First-principles data

* Cu$_3$VSSe$_3$ (No. 160): HSE06 hybrid DFT conventional cell volume (hexagonal axes, Z = 3) 529.6 Å³